DFT results

r2SCAN+U gives ULi4F8 (space group Pnma) an E_above_hull of 13 meV/atom and a crystal density of 4.93 g/cm^3. r2SCAN+rVV10 predicts that LiTlPuCl6 (space group P-31c) has an E_above_hull of 24 meV/atom, a cohesion energy of 3.66 eV atom⁻¹, a crystal density of 4.22 g/cm^3 and a formation energy with SOC of -1.923 eV atom⁻¹. r2SCAN+rVV10 gives C4H4N2NiO10V4 (space group Cmcm) an E_above_hull of 118 meV/atom, a cohesion energy of 5.58 eV atom⁻¹ and a crystal density of 3.04 g/cm^3. r2SCAN+U predicts that Ni<sub>2</sub>HfSnO<sub>6</sub> (space group R3) has an E_above_hull of 44 meV/atom, a crystal density of 7.61 g/cm^3 and a formation energy with SOC of -2.206 eV atom⁻¹. r2SCAN predicts that Tl<sub>3</sub>DySc<sub>2</sub>S<sub>6</sub> (space group C2/m) (remark: 4f levels left out) has an E_above_hull of 8 meV/atom, a crystal density of 6.04 g/cm^3 and a formation energy with SOC of -1.601 eV atom⁻¹. r2SCAN predicts that AuGe(PO<sub>4</sub>)<sub>2</sub> (space group C2/m) has an E_above_hull of 82 meV/atom, a cohesion energy of 4.83 eV atom⁻¹, a crystal density of 5.29 g/cm^3 and a formation energy with SOC of -1.766 eV atom⁻¹. r2SCAN+U gives Mn4SnO8 (space group C2/m) an E_above_hull of 92 meV/atom, a crystal density of 4.87 g/cm^3 and a formation energy with SOC of -1.912 eV atom⁻¹. r2SCAN+rVV10 predicts that RbTl<sub>2</sub>CdCl<sub>5</sub> (space group Immm) has an E_above_hull of 47 meV/atom, a cohesion energy of 3.00 eV atom⁻¹, a crystal density of 4.68 g/cm^3 and a formation energy with SOC of -1.467 eV atom⁻¹.